Simulation summary

N on S's site in BaZnSnS4 (Fdd2) (site 16b at 0.03 0.38 0.63) was studied in r2SCAN+rVV10 with HSE06 band edges, where its free-to-bound emission linewidth at 300 K (electron capture in charge state 0) equals 0.45 eV.
Within HISS, Co3Ag2Cu2 (I4mm) is found to have a D(E) averaged from about 0.2 eV below to about 0.2 eV above E<sub>F</sub> of 0.224 states/eV per atom, a degree of spin polarisation around E<sub>F</sub> of -9.46 % and a maximum site-projected spin moment of 2.319 μB.
Within DFT (r2SCAN), TaIr<sub>2</sub> (I4<sub>1</sub>/amd) is found to have a density of states at the Fermi level with spin-orbit coupling of 0.38 per eV per atom and an E<sub>coh</sub> with spin-orbit coupling of 7.49 eV/atom.
Sr<sub>4</sub>Pd<sub>8</sub>BiSb<sub>3</sub> (Fmm2) was studied in DFT (PBEsol), where its volume per atom equals 23 Å3/atom.
Sc<sub>2</sub>SnP (Cmcm) was studied in DFT (PBEsol), where its E<sub>f</sub> equals -1.1 eV/atom.
Within r2SCAN+rVV10, PaOSBr (R3m) is found to have an effective mass of electrons in the (001) plane of 6.3 m_0 and an effective electron mass in the c direction of 26 m_0.
Al-site Pb (PbAl) (14-fold site) in LaCr<sub>4</sub>Al<sub>8</sub> (C2/m) (1 in 16) was studied in DFT (r2SCAN) (remark: doubtful: it includes the strain energy of another functional's geometry), where its substitution energy E<sub>sub</sub> equals 1.4 eV.
Within r2SCAN+U, CoBO<sub>3</sub> (P-1) is found to have an electron effective mass m<sub>e</sub>* at 2° to [1−1−1] of 21 m_0 and an electron effective mass m<sub>e</sub>* at 9° to [01−1] of 44 m_0.
Within DFT (r2SCAN), Pd<sub>4</sub>Zn<sub>2</sub>GaSn (P4/mmm) is found to have a D(E) averaged from about 0.4 eV below to about 0.4 eV above E<sub>F</sub> of 0.361 states/eV per atom.
Within DFT (r2SCAN), LaMgIrO<sub>6</sub> (P312) is found to have a saturation magnetization of 0.19 T and a Fermi-level spin polarization of 100 %.
Within evGW0@r2SCAN, BAl<sub>2</sub>N<sub>3</sub> (Cmc2<sub>1</sub>) is found to have a calculated min. direct gap of 6.564 eV.
CaNiAsH<sub>2</sub> (P6<sub>3</sub>/mmc) was studied in DFT (r2SCAN), where its 1s-projected electron count per H site in the occupied bands equals 1.3 and its occupied H 1s band centre relative to E<sub>F</sub> equals -5.17 eV.